Computed values

silicon magnesium oxynitride glass (Si0.91Mg0.09O1.228N0.454) by r2SCAN+rVV10 (remark: a learned potential made the glass) => mass density ρm 2.673 g/cc, Young's modulus (Y) 129 GPa, average number of nearest neighbors per cation 4.04, average bond distance 1.704 Å, per-atom formation energy -2.37 eV atom⁻¹
tetragonal CuHfF6 (space group I4/mmm) by r2SCAN+U => E_hull 39 meV/atom, mass per unit volume 4.59 g/cc, DFT+SOC formation energy -3.221 eV atom⁻¹
monoclinic Tb2CuB8O16 (space group P2_1/c) by r2SCAN+U => Tb 5d orbital occupancy per atom 1.1, occupied Tb 5d band center relative to the valence band maximum -3.66 eV, Cu 3d orbital occupancy per atom 9.2, occupied Cu 3d band center relative to the valence band maximum -2.90 eV, B 2p orbital occupancy per atom 1.1, occupied B 2p band center relative to the valence band maximum -5.62 eV
monoclinic C22H12S (space group P2_1) by r2SCAN+rVV10 => EFG tensor eigenvalue Vzz for S -19.4 ×10²¹ V/m², asymmetry parameter of the electric field gradient at S 0.90, magnitude of the S quadrupole coupling constant 32.5 MHz, highest-frequency S NQR line 18.3 MHz
B0.68Na0.17P0.15Ox glass by r2SCAN+rVV10 (remark: a learned potential made the glass) => harmonic lattice specific heat CV at 500 K 1.15 kJ/(kg K), harmonic lattice specific heat CV at 600 K 1.24 kJ/(kg K)
cubic LiHf2S4 (space group Fd-3m) by r2SCAN+rVV10 => formation energy -1.77 eV atom⁻¹
PbHg2TeO6 (space group R-3) by DFT-r2SCAN => m* of holes parallel to the (001) plane 1.4 m₀, mh* (∥ c) 1.5 m₀
La3Se2S (space group I4/mmm) by r2SCAN+rVV10 => bulk modulus 79 GPa
monoclinic CsTl2ZrBr8 (space group P2/m) by r2SCAN+rVV10 => ħω_p (intraband, unscreened) 2.01 eV, smallest eigenvalue of the unscreened plasma frequency tensor 0.01 eV, ħω of the lowest plasmon 1.62 eV, threshold photon energy ħω_ib for interband absorption 2.95 eV, energy width of the transparent range above the plasmon 1.34 eV, solar energy absorption of an opaque layer 77 %
monoclinic MgGa2I8 (space group C2/m) by r2SCAN+rVV10 shifted to the HSE06 gap => refractive index along the b axis at 589 nm 2.11, index of refraction at 589 nm along a principal axis tilted 23° from a 2.19, refractive index at 589 nm at 21° to the c axis 2.22
triclinic VO(S2O7)(SO4) (space group P-1), (001) face, top layer O, then 2 O by r2SCAN+rVV10 (remark: The electron affinity lies outside the usual range, so it may be wrong) => azimuthally averaged tensile surface stress 0.2 N/m
Zn2Ge2As3P (space group C2), electrons by r2SCAN+SOC (remark: The undoped crystal's own electrons and holes change the coefficient by 10 μV/K or more up to 10¹⁸ per cm³ at 900 K, and the second set's often at heavier doping and lower temperature too. Those values hang on the gap, and on giving electrons and holes the same relaxation time. r2SCAN usually makes a gap too narrow. HSE06 gives these bands a gap of 1.30 eV) => absolute Seebeck coefficient S(T = 300 K) at doping level N = 1e+18 cm⁻³ -237 μV K⁻¹, absolute Seebeck coefficient S(T = 300 K) at doping level N = 1e+19 cm⁻³ -164 μV K⁻¹, absolute Seebeck coefficient S(T = 300 K) at doping level N = 1e+20 cm⁻³ -93 μV K⁻¹, absolute Seebeck coefficient S(T = 300 K) at doping level N = 1e+21 cm⁻³ -40 μV K⁻¹
orthorhombic V4WAl (space group Cmmm) by DFT-r2SCAN => density of states at the Fermi level with spin-orbit coupling 0.91 per eV per atom, atomization energy per atom with SOC 5.07 eV atom⁻¹
tetragonal Ag2ZnSiSe4 (space group I-42m), in the Ag2ZnSiS4 lattice by DFT-PBEsol (remark: doubtful) => ε∞ (isotropic average) 8.793, direction-averaged n(0) 2.965
Ca2Pd (space group I4/mcm) by BEEF-vdW => DOS within ~0.2 eV of EF 0.596 states/eV per atom
orthorhombic P3N3Br3F3 (space group Cmc2_1) by r2SCAN+SOC => spin-splitting energy ΔE (VB) 50 meV, valence-band linear Rashba/Dresselhaus spin-splitting coefficient 0.18 eV Å, conduction-band spin splitting Δc 0.00 meV